Simulation summary

Q: What does r2SCAN give for LiAu2Tl in #63?
A: The formation energy is -0.23 eV per atom.

Q: What does r2SCAN give for Y2Fe15Co2 in #166?
A: The formation energy is 0.00 eV per atom.

Task: estimate the PBEsol result for LiRuBi2O6 in #146 (remark: not the ground state).
Answer: formation energy -1.34 eV per atom

Q: What does r2SCAN give for Yb4Ni13C4 in #65?
A: The formation energy is -0.25 eV per atom.

Q: What does r2SCAN give for Y2MgGa2 in #127?
A: The formation energy is -0.64 eV per atom.

Q: What does r2SCAN+U+rVV10 give for K3NaCr2Br9 in P-3m1?
A: The formation energy is -1.44 eV per atom.

Q: What does r2SCAN give for Ca2Pt3Ga5 in Ibam?
A: The formation energy is -0.88 eV per atom.

Q: What does r2SCAN give for ZrSnSe4 in #10?
A: The formation energy is -0.94 eV per atom.

Q: What does rVV10 give for Ga4Ge4TeS3 in #6?
A: The formation energy is -0.38 eV per atom.

Q: What does HSE06 give for CsTmZnTe3 in Cmcm?
A: The formation energy is -1.28 eV per atom.

Q: What does r2SCAN give for YIrO5 in #15?
A: The formation energy is -1.68 eV per atom.

Q: What does N12 give for RbVBr6 in #12?
A: The formation energy is -0.86 eV per atom.